Calculations on WPd$_{9}$Zn$_{2}$ in #123 with r2SCAN meta-GGA yield a states at Fermi level with spin-orbit coupling of 0.59 per eV per atom.
With r2SCAN+rVV10, we obtain for La$_{2}$Sb$_{5}$ in #11 a states at Fermi level with spin-orbit coupling of 0.04 per eV per atom.
With r2SCAN meta-GGA, we obtain for V$_{5}$Ir in #65 a states at Fermi level with spin-orbit coupling of 0.68 per eV per atom and a cohesive energy with spin-orbit coupling of 5.28 eV/atom.
With r2SCAN meta-GGA, we obtain for ordered LaAuSn$_{0.5}$Si$_{0.5}$ in #156 a states at Fermi level with spin-orbit coupling of 0.32 per eV per atom.
With r2SCAN+rVV10, we obtain for AuInCrTe3 in Cmcm a states at Fermi level with spin-orbit coupling of 0.36 per eV per atom.
With r2SCAN+rVV10, we obtain for Td-NbIrTe4 in Pmn21 a states at Fermi level with spin-orbit coupling of 0.18 per eV per atom.
Calculations on La$_{3}$NiRh$_{6}$Pt$_{2}$ in #166 with r2SCAN meta-GGA yield a states at Fermi level with spin-orbit coupling of 0.55 per eV per atom and a cohesive energy with spin-orbit coupling of 5.46 eV/atom.
With r2SCAN meta-GGA, we obtain for CaAu7 in Fm-3m a states at Fermi level with spin-orbit coupling of 0.37 per eV per atom.
With r2SCAN meta-GGA, we obtain for Hf$_{2}$CoNiIr$_{2}$Al$_{2}$ in #115 a states at Fermi level with spin-orbit coupling of 0.40 per eV per atom and a cohesive energy with spin-orbit coupling of 6.01 eV/atom.
Calculations on Rb$_{4}$LiCe$_{3}$Te$_{8}$ in #166 with r2SCAN+rVV10 yield a states at Fermi level with spin-orbit coupling of 0.70 per eV per atom.
Calculations on Y$_{2}$TaPt$_{4}$Si$_{3}$ in #115 with r2SCAN meta-GGA yield a states at Fermi level with spin-orbit coupling of 0.52 per eV per atom and a cohesive energy with spin-orbit coupling of 6.10 eV/atom.
With r2SCAN meta-GGA, we obtain for Ba$_{2}$PdPt$_{3}$As$_{4}$ in #115 a states at Fermi level with spin-orbit coupling of 0.58 per eV per atom.
Calculations on CoPtRuO$_{6}$ in #163 with r2SCAN+U yield a states at Fermi level with spin-orbit coupling of 0.56 per eV per atom.
Calculations on Ti$_{4}$MoTe$_{4}$ in #87 with r2SCAN meta-GGA yield a states at Fermi level with spin-orbit coupling of 0.23 per eV per atom.
With r2SCAN meta-GGA, we obtain for MgPtIn$_{2}$ in #63 a states at Fermi level with spin-orbit coupling of 0.34 per eV per atom.
Calculations on Ca$_{2}$Pd$_{5}$Bi$_{3}$ in #36 with r2SCAN meta-GGA yield a states at Fermi level with spin-orbit coupling of 0.38 per eV per atom.
Calculations on Na$_{4}$Pa$_{3}$O$_{10}$ in #139 with r2SCAN meta-GGA yield a states at Fermi level with spin-orbit coupling of 0.28 per eV per atom.
With r2SCAN meta-GGA, we obtain for Pd$_{2}$GeSb in #14 a states at Fermi level with spin-orbit coupling of 0.37 per eV per atom.
With r2SCAN meta-GGA, we obtain for Ce$_{5}$ThS$_{6}$ in #12 a states at Fermi level with spin-orbit coupling of 0.82 per eV per atom.
Calculations on Cu$_{3}$Te$_{8}$ in #148 with r2SCAN+rVV10 yield a states at Fermi level with spin-orbit coupling of 0.65 per eV per atom.
With r2SCAN meta-GGA, we obtain for Y$_{8}$C$_{3}$Te$_{2}$ in #12 a states at Fermi level with spin-orbit coupling of 0.57 per eV per atom.
With r2SCAN meta-GGA, we obtain for PuRhBi in #62 a states at Fermi level with spin-orbit coupling of 0.68 per eV per atom.
Calculations on Ni$_{8}$SnAs$_{2}$ in #2 with r2SCAN meta-GGA yield a states at Fermi level with spin-orbit coupling of 0.56 per eV per atom.
With r2SCAN meta-GGA, we obtain for IrPtGa$_{4}$ in #141 a states at Fermi level with spin-orbit coupling of 0.45 per eV per atom.